DFT results

BaAlH5 (space group Pna2_1) / r2SCAN / unit cell volume: 328.2 Å³ / number of formula units Z: 4
Nb (space group Im-3m) / PBEsol / unit cell volume: 34.91 Å³ / number of atoms in the cell: 2
MoAu3P2 (space group Cmc2_1) / r2SCAN+rVV10 / unit cell volume (24 atoms): 399.1 Å³
Gd2RuC2Br (space group Amm2) / r2SCAN+rVV10 / unit cell volume: 229.4 Å³ / number of formula units Z: 2 / volume per atom: 19.12 Å³
Rb3La2PaSe6 (space group C2/m) / r2SCAN+rVV10 / unit cell volume: 786.7 Å³ / number of formula units Z: 2 / volume per atom: 32.78 Å³
YAu4Al3 (space group P4/mmm) / r2SCAN / unit cell volume (Z = 1): 153.8 Å³
HgSnAs2 (space group Pmma) / r2SCAN / unit cell volume (Z = 2): 230.6 Å³
Na2HgSnS4 (space group I-4) / r2SCAN+rVV10 / unit cell volume (Z = 2): 418.6 Å³
AgIn2SbTe2 (space group I-4m2) / HSE06+D3 / unit cell volume (Z = 2): 392.5 Å³ / volume per atom: 32.71 Å³
WMo2 (space group Fmmm) / HSEsol+SOC / unit cell volume: 183.5 Å³ / number of formula units Z: 4
La5CS4 (space group I4/m) / PBEsol / unit cell volume (Z = 2): 476.1 Å³ / volume per atom: 23.80 Å³
ZrTi3Mo4Si8 (space group C2) / PBEsol / unit cell volume: 478.6 Å³ / number of atoms in the cell: 32
CeSb (space group Fm-3m) / r2SCAN / unit cell volume: 271.7 Å³ / number of atoms in the cell: 8 / volume per atom: 33.97 Å³
K3MnH5 (space group I4/mcm) / r2SCAN / unit cell volume: 659.2 Å³ / number of formula units Z: 4
Mg3Al2N4 (space group C2/c) / PBE / unit cell volume: 399.2 Å³ / number of formula units Z: 4 / volume per atom: 11.09 Å³
YNbCo (space group I4/mmm) / r2SCAN / unit cell volume: 239.9 Å³ / number of atoms in the cell: 12
NbAg (space group Cmme) / r2SCAN / unit cell volume (Z = 4): 140.5 Å³
LaAgTe2 (space group R-3m) / r2SCAN+rVV10 / unit cell volume (hexagonal axes, 12 atoms): 374.0 Å³ / volume per atom: 31.17 Å³
AcHO2 (space group P2_1/m) / SevenNet-0 (machine-learned potential) / unit cell volume: 122.9 Å³ / number of formula units Z: 2 / volume per atom: 15.36 Å³
HfTa2ZrSi4 (space group Pmm2) / PBE / unit cell volume: 136.8 Å³ / number of formula units Z: 1
L21 Ni2NbAl / vdW-DF-cx / unit cell volume (16 atoms): 209.6 Å³ / volume per atom: 13.10 Å³
Cs2PdCl6 (space group Fm-3m) / PBEsol / unit cell volume (36 atoms): 1052 Å³
Li5PO (space group P4/mmm) / vdW-DF3-opt2 / unit cell volume: 77.68 Å³ / number of atoms in the cell: 7
γ-nitrogen (N) / SCAN+rVV10 / unit cell volume (4 atoms): 72.38 Å³